{"compound": "Ba₂Pd₃AgIn₄", "space_group": "P4̄m2", "method": "r2SCAN meta-GGA", "calculated E_gap [eV]": 0.0}
{"compound": "Bi₂ScRhO₆", "space_group": "P2₁/c", "method": "HSE06 hybrid DFT", "calculated E_gap [eV]": 2.8}
{"compound": "Mo₂VReTe₈", "space_group": "Imm2", "system": "+2% biaxial strain in the (010) plane", "method": "HSE06 hybrid DFT", "calculated E_gap [eV]": 0.6}
{"compound": "RbMgRuBr6", "space_group": "P312", "method": "HSE06 hybrid DFT", "calculated E_gap [eV]": 1.9}